Computed values

Formula & Symmetry & Theory & Result \\
\hline
La3Au5Zn6 & Immm & r2SCAN & elastic constant C11 141 GPa; elastic constant C12 91.4 GPa; elastic constant C13 64.4 GPa; elastic constant C22 121 GPa; elastic constant C23 72.9 GPa; elastic constant C33 123 GPa \\
IrSe2TeY4 & #10 & r²SCAN+rVV10 & elastic constant C44 50.7 GPa; elastic constant C55 40.9 GPa; elastic constant C66 41.8 GPa; elastic constant C15 -7.4 GPa; elastic constant C25 16.5 GPa; elastic constant C35 6.2 GPa \\
AlCdSbSe & #160 & r²SCAN+rVV10 & elastic constant C11 90.6 GPa; elastic constant C12 37.3 GPa; elastic constant C13 33.8 GPa; elastic constant C33 102 GPa; elastic constant C44 19.7 GPa; elastic constant C14 -7.8 GPa \\
MnRhSb6 & C2/m & r²SCAN+rVV10 & elastic constant C44 35.7 GPa; elastic constant C55 54.6 GPa; elastic constant C66 39.6 GPa; elastic constant C15 -1.4 GPa; elastic constant C25 0.4 GPa; elastic constant C35 1.6 GPa \\
S3SnTi & #11 & r²SCAN+rVV10 & elastic constant C11 96.4 GPa; elastic constant C12 27.3 GPa; elastic constant C13 16.1 GPa; elastic constant C22 103 GPa; elastic constant C23 20.3 GPa; elastic constant C33 40.1 GPa \\
Ir2La6Pt & #162 & r2SCAN & elastic constant C11 79.3 GPa; elastic constant C12 45.5 GPa; elastic constant C13 41.0 GPa; elastic constant C33 69.7 GPa; elastic constant C44 16.3 GPa; elastic constant C15 -1.7 GPa \\
IrB & Cmcm & r2SCAN & elastic constant C44 26.6 GPa; elastic constant C55 227 GPa; elastic constant C66 52.2 GPa \\
BaGeTe2 & C2/c & r²SCAN+rVV10 & elastic constant C11 31.6 GPa; elastic constant C12 28.3 GPa; elastic constant C13 6.5 GPa; elastic constant C22 38.4 GPa; elastic constant C23 7.5 GPa; elastic constant C33 84.8 GPa \\
Ag3MnF6 & P21/c & r²SCAN+U & elastic constant C44 13.9 GPa; elastic constant C55 13.9 GPa; elastic constant C66 10.6 GPa; elastic constant C15 3.7 GPa; elastic constant C25 1.1 GPa; elastic constant C35 12.2 GPa \\
MoB2O6 & Ibam & r2SCAN & elastic constant C44 19.5 GPa; elastic constant C55 16.3 GPa; elastic constant C66 28.6 GPa \\
Ca2GaIr3 & #166 & r2SCAN & elastic constant C11 241 GPa; elastic constant C12 130 GPa; elastic constant C13 91.1 GPa; elastic constant C33 238 GPa; elastic constant C44 48.1 GPa; elastic constant C14 7.6 GPa \\
C6H16I4N2Pb & #14 & r²SCAN+rVV10 & elastic constant C11 15.3 GPa; elastic constant C12 10.1 GPa; elastic constant C13 10.8 GPa; elastic constant C22 26.3 GPa; elastic constant C23 14.8 GPa; elastic constant C33 18.0 GPa \\